amorphous Al-Si-Ta-O-N (cation ratio Al:Si:Ta = 46:40:14, N/(N+O) = 0.13) by HSE06 (remark: a learned potential made the glass) -> theoretical electronic gap counting tail states 4.287 eV
amorphous Ta-Si-Y-Ti-O-N (cation ratio Ta:Si:Y:Ti = 41:36:13:10, N/(N+O) = 0.31) by HSE06 (remark: a learned potential made the glass) -> theoretical electronic gap counting tail states 3.332 eV